[r2SCAN with independent particles and HSE06's gap] Sb2O2ICl (space group P-1): linear absorption coefficient at a wavelength of 350 nm = 11.49 per μm